[PBEsol] RuNi2NbTa2B4 (space group Pmm2, orthorhombic): cell volume V = 105.4 Å³, number of formula units Z = 1
[r2SCAN] C15 Rh2Sr: conventional cell volume = 456.8 Å³, number of formula units Z = 8
[MACE-MPA-0 (machine-learned potential)] proustite silver orthothioarsenite: volume of the conventional unit cell (hexagonal axes) = 938.8 Å³, number of atoms in the cell = 42
[r²SCAN+rVV10] Ag-Cd compound Ag7Cd6 (space group R-3m, rhombohedral): unit cell volume (hexagonal axes, Z = 3) = 745.3 Å³, volume per atom = 19.11 Å³
[r2SCAN] barium zirconium titanium nitride Ba2ZrTiN4 (space group P4mm, tetragonal): cell volume V = 136.9 Å³, number of atoms in the cell = 8, volume per atom = 17.11 Å³
[r2SCAN] Hf(CN2)2 (space group C2/m): conventional cell volume = 182.4 Å³, number of formula units Z = 2, volume per atom = 13.03 Å³
[revTPSS] Zr2VCo2 (space group Immm): conventional cell volume = 155.0 Å³, number of atoms in the cell = 10
[r²SCAN+rVV10] Ru2Cs3OCl10 (space group I4/mmm, tetragonal): conventional cell volume (Z = 2) = 925.8 Å³
[PBEsol] silicon(IV) oxide (space group R32, rhombohedral): volume of the unit cell (hexagonal axes) = 435.7 Å³, number of atoms in the cell = 27, volume per atom = 16.14 Å³
[RPBE] Pt-Au compound PtAu (space group Pm-3m, cubic): cell volume V = 34.35 Å³, number of atoms in the cell = 2
[r2SCAN] yttrium cobalt boride YCo2B4 (space group Immm, orthorhombic): unit-cell volume = 137.6 Å³, number of formula units Z = 2
[r2SCAN] Mn-Ru-Pb compound MnRu4Pb3 (space group I4/mmm, tetragonal): volume of the unit cell (16 atoms) = 271.6 Å³
[revTPSS] yttrium zirconium nitride YZrN2 (space group R-3m, rhombohedral): cell volume (hexagonal axes, 12 atoms) = 157.4 Å³, volume per atom = 13.12 Å³
[rev-vdW-DF2] SnC (space group P63/mmc): cell volume V (Z = 2) = 83.00 Å³, volume per atom = 20.75 Å³
[MS2] Au-Ag compound AuAg (space group R-3m, rhombohedral): unit cell volume (hexagonal axes) = 101.6 Å³, number of atoms in the cell = 6, volume per atom = 16.93 Å³
[CHGNet 0.3.0+D3(BJ) (machine-learned potential)] ordered In0.75Ga0.25Te (space group P3m1, trigonal) (remark: doubtful: it relaxed to a cell whose proportions differ from the given one's by over 8%): unit-cell volume = 269.2 Å³, number of atoms in the cell = 8, volume per atom = 33.66 Å³
[PBEsol] Ta-Mo-Co compound Ta2Mo5Co (space group Pmmm, orthorhombic): unit cell volume (Z = 1) = 122.1 Å³
[r2SCAN] titanium tantalum tungsten carbide Ti2TaW2C5 (space group R-3m, rhombohedral): cell volume V (hexagonal axes) = 319.5 Å³, number of atoms in the cell = 30
[WC] barium bismuth sulfide BaBiS3 (space group Pm-3m, cubic): unit cell volume (5 atoms) = 140.6 Å³
[r²SCAN+rVV10] melilite-type ZnSr2Ge2O7: volume of the conventional unit cell = 349.7 Å³, number of formula units Z = 2
[PBEsol] gallium aluminum antimonide Ga2AlSb3 (space group I-4m2, tetragonal): cell volume = 345.9 Å³, number of formula units Z = 2
[r²SCAN+U] VO(OH)2 (space group C2/c): cell volume V = 204.0 Å³, number of formula units Z = 4
[B3LYP] smithsonite (zinc(II) carbonate) (space group R-3c, rhombohedral): cell volume V (hexagonal axes) = 291.6 Å³, number of atoms in the cell = 30
[PBEsol] Zn3Y6SiGe2 (space group C2/m, monoclinic): volume of the conventional unit cell = 513.4 Å³, number of formula units Z = 2
[r2SCAN] Cs-Pd-Pb compound CsPdPb2 (space group Cmcm, orthorhombic): unit-cell volume (Z = 4) = 531.5 Å³, volume per atom = 33.22 Å³
[PET-OMat-S (machine-learned potential)] YScGa2N4 (space group P2/m): unit-cell volume (8 atoms) = 91.68 Å³, volume per atom = 11.46 Å³
[PBE] lithium silicide Li3Si (space group Cm, monoclinic): volume of the unit cell = 382.6 Å³, number of atoms in the cell = 24, volume per atom = 15.94 Å³
[r²SCAN-L] platinum monosilicide (space group Cmcm, orthorhombic): unit cell volume = 130.8 Å³, number of atoms in the cell = 8
[r2SCAN] Ba-Rh-Cu-Sn compound BaRhCuSn2 (space group F222, orthorhombic): volume of the unit cell = 489.0 Å³, number of atoms in the cell = 20
[r2SCAN] RbNCO (space group R3m, rhombohedral): conventional cell volume (hexagonal axes, 12 atoms) = 275.0 Å³, volume per atom = 22.92 Å³
[r2SCAN] aluminium oxide (space group Pmc2_1, orthorhombic): volume of the conventional unit cell = 118.4 Å³, number of formula units Z = 2
[rev-vdW-DF2] La-Ir-Pb compound LaIrPb2 (space group Cmcm, orthorhombic): unit cell volume (16 atoms) = 444.2 Å³